First-principles data

crystal	symmetry	system	method	remark	result
RbCuHF6	P1, no. 1	-	DFT (r2SCAN)	-	separation of the two highest valence bands in the VBM spin channel 0.07 eV
Mn-W-Sn compound Mn2W3Sn	Cmmm, no. 65	-	PET-OMat-S (machine-learned potential)	-	softest optical mode frequency at q = 0 (negative if unstable) 100.2 1/cm
Li2ZnSn2	I41/amd	-	DFT (r2SCAN)	-	400–700 nm absorption cross section per volume of a sphere in water in the small-particle limit 7.9 μm²/μm³; 700–1350 nm absorption cross section per volume of a sphere in water in the small-particle limit 3.1 μm²/μm³
NaPtI4 (sodium platinum iodide)	C2/m, no. 12	-	r2SCAN+rVV10	-	hull distance 85 meV/atom; cohesive energy 2.71 eV/atom; ρ 6.02 g/cc; SOC-corrected formation energy -0.505 eV/atom
MnS2 (manganese sulfide)	C2/m, no. 12	-	r2SCAN+rVV10	-	electron effective mass me* along the b direction 0.62 m0; electron effective mass m* parallel to the reciprocal axis a* 0.95 m0; me*[001] 1.6 m0
NaSrAg2Te4	I4mm	-	r2SCAN+rVV10	-	400–700 nm absorption cross section per volume of a sphere in water in the small-particle limit 22 μm²/μm³; 700–1350 nm absorption cross section per volume of a sphere in water in the small-particle limit 7.6 μm²/μm³
AgZnGaSe3 (silver zinc gallium selenide)	Cm, no. 8	CB electrons	HSE06 + spin-orbit coupling	-	900 K Seebeck coefficient when doped to 1e+18 carriers per cubic centimeter -380 μV/K; 900 K Seebeck coefficient when doped to 1e+19 carriers per cubic centimeter -195 μV/K; 900 K Seebeck coefficient when doped to 1e+20 carriers per cubic centimeter -74 μV/K
BiCuO2	P63/mmc	-	DFT (r2SCAN)	-	effective mass of electrons 0.44 m0
CaHfS3 (calcium hafnium sulfide)	Pnma, no. 62	hole transport	r2SCAN + spin-orbit coupling	-	600 K Seebeck coefficient when doped to 1e+18 carriers per cubic centimeter 556 μV/K; 600 K Seebeck coefficient when doped to 1e+19 carriers per cubic centimeter 362 μV/K; 600 K Seebeck coefficient when doped to 1e+20 carriers per cubic centimeter 196 μV/K; 600 K Seebeck coefficient when doped to 1e+21 carriers per cubic centimeter 97 μV/K
Co-Ni-Cu-Al compound CoNiCuAl3	P3m1, no. 156	under biaxial strain of -1.6% in the (11-20) plane	EAM (force field)	-	strain energy 4.157 meV/atom; ⟨σ∥⟩ (tension positive) -3.313 GPa
Ba3CaGe2O8	P-3m1, no. 164	CB electrons	HSE06 + spin-orbit coupling	-	900 K Seebeck coefficient when doped to 1e+18 carriers per cubic centimeter -519 μV/K; 900 K Seebeck coefficient when doped to 1e+19 carriers per cubic centimeter -323 μV/K; 900 K Seebeck coefficient when doped to 1e+20 carriers per cubic centimeter -145 μV/K
BaZnTiSe4 (barium zinc titanium selenide)	P4/nbm, no. 125	(100) face, 12.2 Å slab	DFT (r2SCAN)	-	conduction band minimum below the vacuum level 4.11 eV
Eu-Pt-Hg compound EuPt4Hg	F-43m, no. 216	-	DFT (r2SCAN)	-	density of states at the Fermi level with spin-orbit coupling 1.05 per eV per atom
SrAg2SnSe2S2	C2	-	r2SCAN+rVV10	-	hull distance 25 meV/atom; cohesive energy 3.75 eV/atom; ρ 5.36 g/cc; SOC-corrected formation energy -0.833 eV/atom
KV2I6	C2/m	-	r2SCAN+U+rVV10	-	average volume per atom 38.1 Å³/atom
HgTeSe2	C2/m	sheet, 1 layer	MVS	-	surface ionization potential 5.91 eV
TiFe8Ru2Si9 (titanium iron ruthenium silicide)	R-3m, no. 166	spin-orbit: if heavy	r2SCAN with the coupling to phonons	-	Sommerfeld coefficient γ (r2SCAN, SOC-corrected where applicable) 4.96 mJ/(mol K²)
Sr2VO4F	P-1, no. 2	-	r2SCAN+rVV10	-	average volume per atom 15.1 Å³/atom
Ca-Ag-Au compound Ca3Ag2Au2	Cmmm, no. 65	-	DFT (r2SCAN)	-	worst-axis ρ0λ 20.7 ×10⁻¹⁶ Ω m²
CoNi7	Fm-3m	-	DFT (r2SCAN)	-	formation energy per atom 0.00 eV/atom
Sn2BiSb2 (tin bismuth antimonide)	R-3m, no. 166	-	r2SCAN+rVV10	-	single-crystal elastic constant C11 90.5 GPa; single-crystal elastic constant C12 32.6 GPa; single-crystal elastic constant C13 45.8 GPa; single-crystal elastic constant C33 76.3 GPa; single-crystal elastic constant C44 43.2 GPa; single-crystal elastic constant C14 -22.6 GPa
Cu2CdSiSe4	I-42m, no. 121	-	DFT (r2SCAN)	-	single-crystal elastic constant C11 92.2 GPa; single-crystal elastic constant C12 59.4 GPa; single-crystal elastic constant C13 56.0 GPa; single-crystal elastic constant C33 83.3 GPa; single-crystal elastic constant C44 35.7 GPa; single-crystal elastic constant C66 37.2 GPa
Y6As2PTe3	C2/m	-	r2SCAN+rVV10	-	ε2 at 0.5 eV excluding the intraband (Drude) term 17; ε2 at 0.75 eV excluding the intraband (Drude) term 6.2; ε2 at 1 eV excluding the intraband (Drude) term 2.8; ε2 at 1.25 eV excluding the intraband (Drude) term 1.8; ε2 at 1.5 eV excluding the intraband (Drude) term 6.6; ε2 at 2 eV excluding the intraband (Drude) term 4.5
CsLa(SO4)2	P2_1/c, no. 14	(10-1) face, Cs (out of CsLaO) termination above O, O, O, S, LaO (out of CsLaO) and 2 O, from the bulk band edges	DFT (r2SCAN)	-	surface ionization potential 6.48 eV
Rb2CdZnBi2	P-6m2	-	BEEF-vdW	-	stiffness matrix element C44 7.78 GPa; Poisson's ratio (Hill) 0.236; longitudinal sound velocity vl (polycrystalline) 2.503 km s⁻¹; isotropic aggregate VS 1.472 km s⁻¹; elastic-constant Debye temperature TD 140.2 K
Cu2HgSiSeTe3	Cm, no. 8	under biaxial strain of +2% in the (100) plane	DFT (r2SCAN)	-	average volume per atom 27.3 Å³/atom
Ba3ThS7 (barium thorium sulfide)	Imm2, no. 44	-	hybrid DFT (HSE06)	-	theoretical band-gap energy 2.89 eV
Cs2Hg(NO3)2	C2/m, no. 12	-	DFT (r2SCAN)	-	electron density-of-states effective mass 1.7 m0; effective density of states in the conduction band at 300 K 5.6e+19 per cm³; energy difference between the first and second conduction bands 0.47 eV; valence-band hole effective mass 3.3 m0; hole density-of-states effective mass 7.5 m0; effective density of states at the valence band edge at 300 K 5.2e+20 per cm³
Cu-Al compound Cu2Al5	R-3m, no. 166	Ga at the Al position (next to 12 Al), sublattice concentration 1/35	DFT-PBEsol	-	substitution energy 0.06 eV
C9H7AgBF4N7	P21/m	-	r2SCAN+rVV10	-	average Ag Bader charge 0.65 e; average B Bader charge 2.52 e; average C Bader charge 0.71 e; average N Bader charge -1.03 e; average H Bader charge 0.16 e; average F Bader charge -0.86 e
Zr6MoZn	I4/mmm	-	DFT (r2SCAN)	-	number of 4d electrons per zirconium atom in filled states 3.1; barycentre of the filled part of the Zr 4d band referenced to the Fermi energy -1.38 eV; number of 4d electrons per molybdenum atom in filled states 5.6; barycentre of the filled part of the Mo 4d band referenced to the Fermi energy -1.45 eV; number of 3d electrons per zinc atom in filled states 9.9; barycentre of the filled part of the Zn 3d band referenced to the Fermi energy -7.22 eV
Sr3As2 (strontium arsenide)	P-3m1, no. 164	-	PET-OMAD-S (machine-learned potential)	without LO-TO splitting	highest Γ-point phonon frequency 160 1/cm